DFT results

* Ni3Sn4(001) (C2/m)/TiSi2(001) (Fddd): r²SCAN+rVV10 work of separation W_sep 2.57 J m-2, minimum interfacial distance 2.30 Å, CPD 0.716 eV
* LaCd(100) (Pm-3m)/TiC(100) (Fm-3m): r²SCAN+rVV10 work of separation W_sep 2.18 J m-2, minimum interfacial distance 2.54 Å, CPD -1.73 eV
* BiTaO4(010) (Pnna)/MgAl2O4(111) (Fd-3m): r²SCAN+rVV10 work of separation W_sep 2.76 J m-2, minimum interfacial distance 1.69 Å, dipole-induced potential shift at the interface 1.38 eV
* Fe(110)/CuAl2-type Ni2B(112): r²SCAN+rVV10 work of separation W_sep 4.24 J m-2, adhesion work (no more than twice the surface energy of the metal) 4.24 J m-2, wetting angle 60 °, interface distance d_int 0.75 Å
* Bi2GeTe4(0001) (R-3m)/Ga2AsP(100) (P-4m2) [zincblende (110)]: r²SCAN+rVV10 work of separation W_sep 0.31 J m-2, minimum interfacial distance 2.99 Å
* TaC(100) (Fm-3m)/Ge4As2Te7(0001) (R-3m): r²SCAN+rVV10 (remark: this method failed a lab check: work of separation) work of separation W_sep 0.72 J m-2
* Sn(110) (I4_1/amd)/BaZrO3(100) (Pm-3m), fit 2: r²SCAN+rVV10 (remark: this method failed a lab check: work of separation) work of separation W_sep 0.658 J m-2
* KBr(100) (Fm-3m)/SrTe(100) (Fm-3m): r²SCAN+rVV10 work of separation W_sep 0.548 J m-2, minimum interfacial distance 3.27 Å, dipole-induced potential shift at the interface -0.955 eV
* Cu3Au(111)/Si3N4(10−10) (β-silicon nitride type): r²SCAN+rVV10 (remark: this method failed its lab check) work of separation W_sep 1.55 J m-2, adhesion work (no more than twice the surface energy of the metal) 1.55 J m-2, wetting angle 93 °
* Ca2Ge(001) (Pnma)/SrMg2As2(10-11) (P-3m1): r²SCAN+rVV10 work of separation W_sep 0.930 J m-2, minimum interfacial distance 2.65 Å, dipole-induced potential shift at the interface 0.00806 eV
* YAg(100) (Pm-3m)/LaRu2(100) (Fd-3m): r²SCAN+rVV10 work of separation W_sep 3.00 J m-2, minimum interfacial distance 2.53 Å, CPD -0.40 eV
* Ag(110) (Fm-3m)/Li2CeP2(0001) (P-3m1): r²SCAN+rVV10 (remark: this method failed a lab check: work of separation) work of separation W_sep 1.05 J m-2
* W(110)/B-ended CuAl2-type W2B(001): r²SCAN+rVV10 work of separation W_sep 5.65 J m-2, adhesion work (no more than twice the surface energy of the metal) 5.65 J m-2, wetting angle 64 °, interface distance d_int 1.51 Å
* LaRh(001) (Cmcm)/Zr2N2S(0001) (P6_3/mmc): r²SCAN+rVV10 (remark: this method failed a lab check: work of separation) work of separation W_sep 1.74 J m-2
* NaTaCl6 bilayer: r²SCAN+rVV10 ideal work of separation 0.219 J m-2, shear stiffness 15.0 GPa/nm, vertical gap between the layers' outermost atomic centres 0.130 Å
* DyH2(111) (Fm-3m)/SrSiO3(10-1) (C2/c): r²SCAN+rVV10 (remark: this method failed a lab check: work of separation) work of separation W_sep 0.71 J m-2
* Ir(111) on LaAlO3(10−14) (rhombohedral perovskite structure): r²SCAN+rVV10 (remark: this method failed a lab check: a work of adhesion's change between two substrates) work of separation W_sep 1.36 J m-2, adhesion work (no more than twice the surface energy of the metal) 1.36 J m-2, wetting angle 122 °
* Li2Se(110) (Fm-3m)/Zn2SnO4(010) (Imma) [spinel (110)]: r²SCAN+rVV10 work of separation W_sep 1.82 J m-2, minimum interfacial distance 1.90 Å, dipole-induced potential shift at the interface 0.260 eV
* Nb(111) (Im-3m)/RbO(011) (Immm): r²SCAN+rVV10 (remark: this method failed a lab check: work of separation) work of separation W_sep 2.06 J m-2
* R3m MoS2(0001) on F-43m GaN(111)A: r²SCAN+rVV10 work of separation W_sep 0.53 J m-2, minimum interfacial distance 1.61 Å, dipole-induced potential shift at the interface 0.15 eV
* SrPd2(111) (Fd-3m)/Al2O3(0001) (R-3c): r²SCAN+rVV10 (remark: this method failed a lab check: work of separation) work of separation W_sep 1.73 J m-2
* Fm-3m Ni(110) on F-43m GaSb(110): r²SCAN+rVV10 (remark: this method failed a lab check: work of separation) work of separation W_sep 2.95 J m-2
* Ga2Te5(121) (I4/m)/InP(100) (F-43m): r²SCAN+rVV10 work of separation W_sep 0.634 J m-2, minimum interfacial distance 2.33 Å, dipole-induced potential shift at the interface 0.259 eV
* CuCl(110) (F-43m)/ZnS(110) (F-43m): r²SCAN+rVV10 work of separation W_sep 0.873 J m-2, minimum interfacial distance 2.18 Å, dipole-induced potential shift at the interface -0.0155 eV